Calculated properties

We ran HSE06 hybrid DFT on Cs2LuScTe4 (R-3m) (1 + 1 superlattice) and found that its hole effective mass (harmonic mean over directions) is 0.325 m_0. When K2Se5 (potassium pentaselenide) (C2/m) is calculated with WC (remark: doubtful: the gap is so narrow that the bands may be inverted), the hole effective mass (harmonic mean over directions) is 0.408 m_0. When CsLi2VO4 (I-42m) is calculated with DFT (PBEsol) (remark: doubtful), the hole effective mass (harmonic mean over directions) is 1.349 m_0. We ran r2SCAN meta-GGA on Ga3AlSbAs3 (Pmm2) and found that its hole effective mass (harmonic mean over directions) is 0.135 m_0. We ran DFT (PBEsol) on Ca2CrNbO6 (P21/c) (remark: not the ground state; doubtful) and found that its hole effective mass (harmonic mean over directions) is 7.400 m_0. When ScAl5N6 (P31m) is calculated with MVS (remark: doubtful), the hole effective mass (harmonic mean over directions) is 1.177 m_0. When Cl (chlorine) (Cmce) (+1.5% uniaxial strain along [100]) is calculated with r2SCAN+D3(BJ), the hole effective mass (harmonic mean over directions) is 3.417 m_0. We ran DFT-LDA on SiO2 (silica) (P6322) (-0.8% uniaxial strain along [11-20]) (remark: doubtful) and found that its hole effective mass (harmonic mean over directions) is 1.618 m_0.